crystal; symmetry; functional; Au–neighbour distance averaged over the 2 closest atoms [Å]
AuBiO2; C2/m; r²SCAN; 2.012